Ba3Zn2As4 [C2/m], (010) surface, ending in Ba3Zn2As4 over Ba3Zn2As4
functional: r²SCAN+rVV10
tensile surface stress averaged over directions: 0.4 N/m

AgPt$_2$PdMg$_4$ [R$\bar{3}$m, #166], (0001) slab, a half-occupied layer of Ag termination above Mg
functional: r²SCAN
tensile surface stress averaged over directions: 1.9 N/m

Al$_9$Co$_2$ [P2$_1$/c, #14], (111) slab, Al termination above Al and 2 Al
functional: r²SCAN
tensile surface stress averaged over directions: 1.2 N/m

RbCON$_4$H [P$\bar{1}$, #2], (010) slab, Rb termination above O
functional: r²SCAN
tensile surface stress averaged over directions: -0.1 N/m

Mn$_3$WSc$_2$ [C2/m, #12], (20$\bar{1}$) slab, a half-occupied layer of W termination above Sc
functional: r²SCAN
tensile surface stress averaged over directions: 0.8 N/m

In$_2$Mg$_4$N [I4$_1$/amd, #141], (101) slab, Mg termination above MgN, Mg and In
functional: r²SCAN
tensile surface stress averaged over directions: 1.0 N/m

Rh$_3$Mg$_2$Te [P$\bar{3}$m1, #164], (11$\bar{2}$0) slab, Rh3Mg2Te termination above Rh3Mg2Te
functional: r²SCAN
tensile surface stress averaged over directions: 2.8 N/m

Ru$_2$MgSc$_3$ [P4/mmm, #123], (101) slab, Ru termination above Sc
functional: r²SCAN
tensile surface stress averaged over directions: 1.0 N/m

Ag$_2$GeTe$_3$ [Cmc2$_1$, #36], (110) slab, GeTe$_2$ termination above Ag
functional: r²SCAN+rVV10
tensile surface stress averaged over directions: 0.3 N/m

Rh$_2$YB$_2$C [I4/mmm, #139], (112) slab, B termination above YRh$_2$C
functional: r²SCAN
tensile surface stress averaged over directions: 1.2 N/m

YTiGe [I4/mmm], (101) surface, ending in half a plane of Ti over Y
functional: r²SCAN
tensile surface stress averaged over directions: 1.2 N/m

AlGaBaTe$_4$ [P4/nbm, #125], (100) slab, 2 Te termination above BaGaAl
functional: r²SCAN+rVV10
tensile surface stress averaged over directions: 0.5 N/m

SnZnNd [P6$_3$/mmc, #194], (10$\bar{1}$0) slab, 0.5 Nd (out of 2 Nd) termination above Zn (out of ZnSn), Sn (out of ZnSn), 1.5 Nd (out of 2 Nd) and ZnSn
functional: r²SCAN
tensile surface stress averaged over directions: 0.8 N/m

YNiGe [Pnma], (100) surface, ending in Y over NiGe
functional: r²SCAN
tensile surface stress averaged over directions: 1.4 N/m

RhAuS$_2$ [R$\bar{3}$m, #166], (01$\bar{1}$2) slab, S termination above AuRh
functional: r²SCAN
tensile surface stress averaged over directions: 0.2 N/m

Fe$_2$Zr$_2$Hf$_3$ [C2/m, #12], (20$\bar{1}$) slab, a half-occupied layer of Zr termination above Hf
functional: r²SCAN
tensile surface stress averaged over directions: 0.6 N/m